Calculated properties

compound & symmetry & case & functional & remark & result \\
\hline
Au₃ScO₆ & P-1, #2 & Auᵢ & r2SCAN with HSE06 band edges & further charges may be stable & number of unpaired spins in charge state +3 0.00; number of unpaired spins in charge state +2 1; number of unpaired spins in charge state +1 0.00; number of unpaired spins in charge state 0 1; number of unpaired spins in charge state -1 2 \\
Y₅Cu₄Au & P4/mmm, #123 & - & DFT-r2SCAN & metallic, and in good metals electrons carry most of the heat & ratio of bulk modulus to shear modulus 2.11; longitudinal sound velocity 4.27 km/s; transverse acoustic velocity 2.30 km/s; average sound speed v_avg 2.56 km/s; θD 276 K; minimum lattice contribution to the thermal conductivity 0.64 W/(m·K) \\
LaCdB₅O₁₀ & P2₁/c, #14 & - & DFT-HSE06 & - & calculated minimum vertical gap between the valence and conduction bands 6.52 eV; calculated E_gap with SO coupling 6.47 eV \\
CaZnF₅ & C2/c, #15 & - & DFT-HSE06 & - & calculated band gap 0.73 eV \\
AgCuIn₂ & P-6m2, #187 & - & DFT-PBEsol & - & density of electronic states g(E) within roughly 0.4 eV on either side of the Fermi level 0.324 states/eV per atom \\
PZO & Pba2, #32 & - & DFT-r2SCAN & - & electron effective mass along b 0.36 m_e; electron mass parallel to the a-axis 0.37 m_e; c-axis electron effective mass 0.43 m_e \\
Sc₂TiN₂ & R-3m, #166 & - & DFT-r2SCAN & - & volume 13.2 A^3/atom \\
La₆Sb₄O₁₂Te₃ & Fd-3m, #227 & - & DFT-r2SCAN & - & centroid of the La-projected phonon DOS 125 cm⁻¹; centroid of the Sb-projected phonon DOS 158 cm⁻¹; centroid of the O-projected phonon DOS 375 cm⁻¹; centroid of the Te-projected phonon DOS 89 cm⁻¹ \\
Hf2MnCo2 & Immm & - & DFT-r2SCAN & - & largest sphere-integrated spin magnetic moment 3.30 Bohr magnetons \\
ScHf₂N₃ & P-3m1, #164 & - & SOGGA & - & formation enthalpy -2.07 eV atom⁻¹ \\
HfO₂–Au₃Ga interface & - & - & r2SCAN with HSE06 band edges & a learned potential made the glass; doubtful & barrier height ΦBp 3.69 eV \\
SrSc2(SeO3)4 & P-1 & interstitial Sr & DFT-HSE06 & further charges may be stable & (0/2+) level relative to the valence band maximum 3.36 eV; (0/2+) level's depth below the conduction band minimum 2.27 eV \\